Simulation summary

crystal & symmetry & system & method & electronic specific-heat coefficient γ [mJ/(mol K²)] \\
\hline
NbFe2Co8 & C2/m & +5.4% shear strain between [010] and [100] & PBEsol+DMFT & 132.0 \\
Ru3Co3Ni2Al4 & P2/m & (100)-oriented surface, 12.1 Å film & PBEsol+DMFT & 56.84 \\
Ni4CuAg & P-1 & - & PBEsol+DMFT & 95.28 \\
Sr2NiCuP2 & Amm2 & - & PBEsol+DMFT & 5.394 \\
HfTi2 & P6/mmm & on the lattice of HfZr2 & PBEsol+DMFT & 8.733 \\
Ti7Co & Im-3m & - & PBEsol+DMFT & 43.112 \\
NiPtTe10 & C2/m & +2% biaxial strain in the (001) plane & PBEsol+DMFT & 15.28 \\
PtNi7 & Cmmm & +1.6% biaxial strain in the (001) plane & PBEsol+DMFT & 128.48 \\